Computed values

r2SCAN run on Ta2Pt3S8 (#55), neutral Pt vacancy, site 2a at 0 0 0, Pt-rich finished: E_f = 2.9 eV
r2SCAN run on YbAuIn (P-62m), dilute Ge solute (remark: it replaces Au; with a chemical potential of -1.16 eV for the replaced atom) finished: enthalpy of solution from the pure element = -0.82 eV
r2SCAN+rVV10 run on MoCoPd3P5 (#4) finished: ΔE_f = -0.5 eV/atom
r2SCAN run on Ca3Co2Ga7 (#65) finished: ΔE_f = -0.3 eV/atom
r2SCAN run on Ca3YO4 (#162) finished: net spin moment = 0.0 μB per atom
r2SCAN+rVV10 run on V4SiTe8 (#216) finished: ΔE_f = -0.4 eV/atom
optB86b-vdW run on TmZn (Pm-3m) finished: elastic stiffness coefficient c33 = 100 GPa, elastic stiffness coefficient c44 = 49.2 GPa, elastic stiffness coefficient c66 = 49.2 GPa [experiment: C44 52.2 GPa (300 K)]
r2SCAN with hybrid band edges run on amorphous Hf0.9Zn0.1O1.63N0.18 on GaN (remark: a learned potential made the glass) finished: ΔE_v (GaN relative to Hf0.9Zn0.1O1.63N0.18) = 0.615 eV
rVV10 run on Pb3Sb2S4Te2 (R-3m) finished: lowest zone-center optical phonon frequency (negative if imaginary) = 22.18 cm-1
r2SCAN+rVV10 run on Pb6S5 (#12), (010) surface plane, outermost layer a half layer of Pb2S, subsurface Pb2S and S finished: surface energy γ = 0.4 J/m²
r2SCAN run on cubic antiperovskite Ca3SnO, -4.5% uniaxial strain along [111] (remark: doubtful: the gap is so narrow that the bands may be crossed or inverted) finished: theoretical band gap = 0.0 eV
r2SCAN run on SrScPd (#129) finished: spectral width of the hyperbolic regime = 0.00 eV, average interband dielectric loss factor ε″ over the 800–2500 nm band = 25